First-principles data

Formula & Space group & Functional & Computed lowest direct bandgap [eV] \\
\hline
Bi3SbTe6 & R3m, no. 160 & hybrid DFT (HSE06) & 0.74 \\